Calculated properties

At the r2SCAN level, ordered Hf0.5Ti0.5Pt3 (space group P4/mmm, No. 123) shows an elastic constant C11 of 378 GPa, an elastic constant C12 of 193 GPa, an elastic constant C13 of 193 GPa, an elastic constant C33 of 378 GPa, an elastic constant C44 of 141 GPa and an elastic constant C66 of 141 GPa.
At the r²SCAN+rVV10 level, IrS4 (space group P2_1/c, No. 14) shows an elastic constant C11 of 46.8 GPa, an elastic constant C12 of 29.1 GPa, an elastic constant C13 of 42.9 GPa, an elastic constant C22 of 164 GPa, an elastic constant C23 of 44.6 GPa and an elastic constant C33 of 108 GPa.
According to r2SCAN, AgCuZnF6 (space group P-31c, No. 163) has an elastic constant C11 of 119 GPa, an elastic constant C12 of 76.2 GPa, an elastic constant C13 of 51.8 GPa, an elastic constant C33 of 63.8 GPa, an elastic constant C44 of 17.7 GPa and an elastic constant C15 of 4.7 GPa.
According to r2SCAN, La2Ag3AuAl4 (space group P-4m2, No. 115) has an elastic constant C11 of 139 GPa, an elastic constant C12 of 46.9 GPa, an elastic constant C13 of 72.6 GPa, an elastic constant C33 of 117 GPa, an elastic constant C44 of 45.8 GPa and an elastic constant C66 of 29.3 GPa.
According to r²SCAN+rVV10, C12H13F3N2O5 (space group P1, No. 1) has an elastic constant C11 of 31.5 GPa, an elastic constant C12 of 19.8 GPa, an elastic constant C13 of 13.2 GPa, an elastic constant C22 of 35.2 GPa, an elastic constant C23 of 11.7 GPa and an elastic constant C33 of 22.6 GPa.
At the r2SCAN level, LaHTe (space group P-6m2, No. 187) shows an elastic constant C11 of 118 GPa, an elastic constant C12 of 36.0 GPa, an elastic constant C13 of 33.9 GPa, an elastic constant C33 of 128 GPa and an elastic constant C44 of 47.1 GPa.
According to r2SCAN, Y6SiAs2Se3 (space group C2/m, No. 12) has an elastic constant C44 of 77.1 GPa, an elastic constant C55 of 45.4 GPa, an elastic constant C66 of 41.8 GPa, an elastic constant C15 of 17.5 GPa, an elastic constant C25 of -8.2 GPa and an elastic constant C35 of -5.4 GPa.
According to r²SCAN+rVV10, Ba6Rh2As (space group C2/m, No. 12) has an elastic constant C11 of 38.4 GPa, an elastic constant C12 of 28.6 GPa, an elastic constant C13 of 16.2 GPa, an elastic constant C22 of 40.0 GPa, an elastic constant C23 of 14.9 GPa and an elastic constant C33 of 39.5 GPa.